DFT results

Crystal & Space group & System & Functional & Remark & Result \\
\hline
Cu$_2$HgGeTe$_3$Se & Cm & - & EV93 & - & density of states within about 0.4 eV of the Fermi level 0.130 states/eV per atom \\
VW$_5$Mo$_6$ & Immm & Pb replacing Mo (next to 2 V and 6 W), substitution level 1/12 & DFT-r2SCAN & - & density of states within about 0.4 eV of the Fermi level 0.523 states/eV per atom \\
ordered Hf$_{0.4}$Zr$_{0.6}$Se$_{0.8}$Te$_{1.2}$ & Cm & - & rev-vdW-DF2 & - & density of states within about 0.4 eV of the Fermi level 0.284 states/eV per atom \\
Ca$_3$Pt$_2$Rh$_2$Ge$_4$ & C2/m & Si replacing Ge (3-fold site), substitution level 1/12 & DFT-HSE06 & - & density of states within about 0.4 eV of the Fermi level 0.301 states/eV per atom \\
CNb$_2$ & P$\bar{3}$m1 & - & DFT-HSE06 & - & density of states within about 0.4 eV of the Fermi level 0.274 states/eV per atom \\
AlB2-type ZrB$_2$ & P6/mmm & - & rev-vdW-DF2 & - & density of states within about 0.4 eV of the Fermi level 0.104 states/eV per atom \\
Hf$_2$Ga$_2$Al & Fdd2 & - & AM05 & - & density of states within about 0.4 eV of the Fermi level 0.492 states/eV per atom \\
V$_2$Ru$_3$Fe$_3$ & R3m & - & DFT-r2SCAN & doubtful & density of states within about 0.4 eV of the Fermi level 0.516 states/eV per atom; spin polarisation near the Fermi level -14.97 %; largest spin moment on one atom 3.274 μB \\
Hf$_2$ZrZn$_3$Al$_6$ & C2/m & - & HSE03+SOC & - & density of states within about 0.4 eV of the Fermi level 0.236 states/eV per atom; energy of mixing from HfZnAl2 and ZrZnAl2 in the P4/mmm structure 0.118 meV/atom \\
HfIn$_2$ & P4/mmm & - & r2SCAN-L & - & density of states within about 0.4 eV of the Fermi level 0.701 states/eV per atom \\
B2 RuAl & - & Ta replacing Ru, substitution level 1/16 & r2SCAN+SOC & - & density of states within about 0.4 eV of the Fermi level 0.573 states/eV per atom \\
TiAu$_9$ & C2/m & neutral Au vacancy (site 2 of 5), 30 atoms per supercell & DFT-PBEsol & - & density of states within about 0.4 eV of the Fermi level 0.461 states/eV per atom \\
NbW$_3$SSe$_7$ & Pm & neutral W vacancy (site 1 of 3), 24 atoms per supercell & r2SCAN+rVV10 & doubtful: the cell, or its vacuum, may be too small for this result & density of states within about 0.4 eV of the Fermi level 0.162 states/eV per atom \\
NbMoO5 & P4/nmm & F substituting for O (next to 1 Nb), 1 in 20 & HSEsol & - & density of states within about 0.4 eV of the Fermi level 0.273 states/eV per atom \\
Pd$_2$InF$_8$ & C2/m & -0.5% [010] uniaxial strain & HISS & - & density of states within about 0.4 eV of the Fermi level 0.106 states/eV per atom; energy relative to the unstrained cell 0.154 meV/atom; uniaxial stress, positive in tension -0.687 GPa \\
Nb$_3$WPt$_8$ & Immm & - & DFT-r2SCAN & - & density of states within about 0.4 eV of the Fermi level 0.448 states/eV per atom \\
Ba3Sc2TaO9 & P-3m1 & neutral Ba-on-Sc antisite, 30-atom cell & HSEsol & - & density of states within about 0.4 eV of the Fermi level 0.234 states/eV per atom \\
Zr$_3$Au$_3$Zn$_3$Al$_2$Ga & P$\bar{1}$ & - & DFT-HSE06 & - & density of states within about 0.4 eV of the Fermi level 0.407 states/eV per atom \\
PdNi$_7$ & Fm$\bar{3}$m & Cd replacing Pd, substitution level 1/4 & optPBE-vdW & - & density of states within about 0.4 eV of the Fermi level 1.510 states/eV per atom; largest spin moment on one atom 0.663 μB \\
DyCu2In & Fm-3m & Hf substituting for Dy, 1 in 8 & DFT-PBEsol & - & density of states within about 0.4 eV of the Fermi level 1.414 states/eV per atom; spin polarisation near the Fermi level -74.19 %; net spin moment of the cell 33.81 μB; largest spin moment on one atom 4.779 μB \\
MgNd$_2$CoCd & P4/mmm & - & DFT-HSE06 & - & density of states within about 0.4 eV of the Fermi level 0.576 states/eV per atom; spin polarisation near the Fermi level 14.75 %; largest spin moment on one atom 2.981 μB \\
Ti2Ta4CN5 & P3m1 & - & DFT-r2SCAN & - & density of states within about 0.4 eV of the Fermi level 0.320 states/eV per atom; spin polarisation near the Fermi level 13.18 %; largest spin moment on one atom 0.565 μB \\
Ti$_6$VRh$_5$ & C2/m & Au replacing Rh (next to 4 Rh, 8 Ti and 2 V), substitution level 1/15 & DFT-r2SCAN & - & density of states within about 0.4 eV of the Fermi level 0.882 states/eV per atom \\
Fe$_3$Co$_4$Ge & P4/mmm & - & r2SCAN+rVV10 & - & density of states within about 0.4 eV of the Fermi level 0.326 states/eV per atom; spin polarisation near the Fermi level -7.34 %; largest spin moment on one atom 3.158 μB \\
La4Cu3Bi8 & P-4m2 & neutral Cu vacancy (site 2 of 3), 30-atom cell & DFT-PBEsol & - & density of states within about 0.4 eV of the Fermi level 0.452 states/eV per atom \\
CoPdSi$_2$ & P2$_1$/m & superlattice with a 1 + 1 repeat & SOGGA & - & density of states within about 0.4 eV of the Fermi level 0.313 states/eV per atom \\
NpOSe & P4/nmm & - & DFT-HSE06 & doubtful & density of states within about 0.4 eV of the Fermi level 0.540 states/eV per atom; spin polarisation near the Fermi level 94.94 % \\
U$_2$Ni$_2$Sn & P4/mbm & Co replacing Ni, 12.5% Co-doped & DFT-PBEsol & - & density of states within about 0.4 eV of the Fermi level 1.890 states/eV per atom; spin polarisation near the Fermi level 27.36 %; net spin moment of the cell 5.847 μB; largest spin moment on one atom 0.631 μB \\
Zr$_8$Cu$_2$FeNi & P422 & - & DFT (LDA) & - & density of states within about 0.4 eV of the Fermi level 1.273 states/eV per atom \\
TaW$_4$Mo & P2$_1$/m & neutral W on the Ta site, 24 atoms per supercell & r2SCAN+SOC & - & density of states within about 0.4 eV of the Fermi level 0.373 states/eV per atom \\
ordered ZrSi$_{0.75}$Ge$_{1.25}$ & Cm & - & DFT-PBEsol & - & density of states within about 0.4 eV of the Fermi level 0.308 states/eV per atom; shear modulus (Hill average) 88.57 GPa; Young's modulus (Hill average) 215.1 GPa; highest zone-centre vibration of the computed cell 367.1 cm⁻¹; energy of mixing from ZrSi2 and ZrGe2 in the Cmcm structure 14.44 meV/atom; Poisson's ratio (Hill average) 0.214 \\
NbFeNiIn & Imm2 & - & r2SCAN+rVV10 & - & density of states within about 0.4 eV of the Fermi level 0.557 states/eV per atom; spin polarisation near the Fermi level -16.60 %; largest spin moment on one atom 1.959 μB \\